DFT results

We ran TM on ruthenium monosilicide in Fm3̄m, cubic and found that its unit-cell volume (Z = 4) is 113.5 Å³. When Cu₃SrLi₄F₁₂ in Im3̄, cubic is calculated with r²SCAN, the unit-cell volume (40 atoms) is 406.8 Å³. We ran PET-MAD-S 1.6 (machine-learned potential) on Zr₃HfSi₂Ge₂ in Pm, monoclinic and found that its unit-cell volume is 144.3 Å³, its number of formula units Z is 1 and its volume per atom is 18.04 Å³. When Cs4Mg2Cd2Sb3As in Fmm2 is calculated with r²SCAN, the unit-cell volume is 1707 Å³ and the number of formula units Z is 4.